Calculated properties

At the r²SCAN+U level, ZrVO4 (P2/c) shows a CBM effective mass of 7.90 m₀.
At the r²SCAN+U level, monoclinic MnKHP₃O₁₀ (C2/c) shows a CBM effective mass of 0.94 m₀.